DFT results

According to PBEsol+D3(BJ), beryllium telluride (P42/mnm) has a unit cell volume of 179.0 Å³ and a number of formula units Z of 4.

According to LDA, Zn3Hg2S4Se (I-4m2) has a unit cell volume of 423.0 Å³ and a number of formula units Z of 2.

According to r2SCANh, KNaTa2O6 (Fm-3m) has a unit cell volume of 496.4 Å³ and a number of formula units Z of 4.

At the r2SCAN level, Sc5Ti3As8 (Cm) shows a unit cell volume of 622.3 Å³, a number of formula units Z of 2 and a volume per atom of 19.45 Å³.

At the r2SCAN level, calcium sulfate (Cm) shows a unit cell volume of 232.1 Å³, a number of formula units Z of 2 and a volume per atom of 19.34 Å³.

According to r2SCAN, RhSi2 (Fm-3m) has a unit cell volume (12 atoms) of 179.8 Å³.

According to BEEF-vdW, RbMgRhCl6 (P312) has a unit cell volume of 262.9 Å³ and a number of atoms in the cell of 9.

According to PET-OMAD-S (machine-learned potential), Cs2GeCS (P-6m2) has a unit cell volume of 127.3 Å³ and a number of atoms in the cell of 5.

According to r2SCAN, SrCaRu2O8 (P-3m1) has a unit cell volume of 211.9 Å³ and a number of formula units Z of 1.

At the PBEsol level, Mg5Zn3Se8 (R3m) shows a unit cell volume (hexagonal axes) of 936.9 Å³, a number of formula units Z of 3 and a volume per atom of 19.52 Å³.

At the r2SCAN level, HfNiCuIn (F-43m) shows a unit cell volume (16 atoms) of 248.2 Å³ and a volume per atom of 15.51 Å³.

At the r2SCAN+D3(BJ) level, CsH2I (Pmmn) shows a unit cell volume of 245.0 Å³, a number of formula units Z of 2 and a volume per atom of 30.63 Å³.